Computed values

Sr₂LiAuO₄ (strontium lithium gold oxide) (space group P4/mmm) was studied in DFT (r2SCAN) (remark: doubtful: two programs disagree under PBEsol), where its hole conductivity effective mass (directional harmonic mean) equals 1.340 mₑ.